Simulation summary

| Compound | Space group | Method | Remark | Result |
|---|---|---|---|---|
| cubic P2O5 (phosphorus pentoxide) | I2_13 | GGA-PBE | - | total spin moment per formula unit 0.00 μB |
| trigonal YbTm2CO2 | P-3m1 | r²SCAN | 4f moments left out; the magnetic order is undecided | magnetic moment per formula unit 0.10 μB |
| monoclinic Ni4Fe3Ta2 | C2/m | mBEEF | another spin order may be lower | net moment per formula unit 7.94 μB |
| orthorhombic Pt5Co2Fe | Amm2 | r²SCAN | another spin order may be lower | magnetic moment per formula unit 9.44 μB |
| tetragonal Zn2MoTi5 | I4/mmm | r²SCAN | - | total spin moment 3.10 μB per formula unit |
| rhombohedral NiCrSr3O6 | R-3c | PBE+U | - | total magnetic moment per formula unit 0.00 μB |
| Ti2W3N5 | Amm2 | r²SCAN | - | total magnetic moment 0.00 μB/formula unit |
| cubic VScF6 | Fm-3m | r²SCAN | other calculations of this phase find no net moment | magnetic moment 2.0 μB/formula unit |
| InAl(BO3)2 | R-3 | HSE | - | magnetic moment 0.00 μB/formula unit |
| tetragonal OsRu2O6 | P4_2/mnm | r²SCAN | - | total magnetic moment per formula unit 0.00 μB |
| monoclinic Fe3TiAs4 | Pm | r²SCAN | - | magnetic moment 0.00 μB/formula unit |
| trigonal HgNa2Cs2Se2 | P3m1 | r²SCAN | - | magnetic moment 0.00 μB/formula unit |
| tetragonal ZnPmSbO | P4/nmm | GGA-PBEsol | 4f moments left out | total magnetic moment per formula unit 0.00 μB |
| monoclinic Ga4RhRu5Mn2 | Cm | r²SCAN | not the ground state | total moment μ_tot 5.72 μB per formula unit |
| rhombohedral GdCaPTe | R3m | HSE06+SOC | another spin order may be lower | magnetic moment 6.95 μB per formula unit |
| cubic NiCoCr3GeC | F-43m | r²SCAN | - | net magnetic moment 1.10 μB/formula unit |
| monoclinic Cd5B3O9F | Cm | r²SCANh | - | total magnetic moment per formula unit 0.00 μB |
| orthorhombic BiLuO2Se | Cmcm | HSE06+D3 | - | net moment 0.00 μB/formula unit |
| orthorhombic WLa2O6 | Ccce | r²SCAN | - | magnetic moment 0.00 μB/formula unit |
| PbFCl-type CeOBr | - | r²SCAN+rVV10 | - | total moment μ_tot 1.00 μB per formula unit |
| hexagonal H2Si2O3 (hydrogen silsesquioxane) | P6mm | r²SCAN | - | magnetic moment 0.00 μB/formula unit |
| rhombohedral ZnMnTe2 | R3m | GGA-PBEsol | not the ground state | total spin moment 4.86 μB per formula unit |
| PtCuF4 | Immm | GGA-PBEsol | another spin order may be lower | total moment μ_tot 0.50 μB per formula unit |
| tetragonal PdPt4Fe | P4/mmm | vdW-DF2 | - | total spin moment 3.63 μB per formula unit |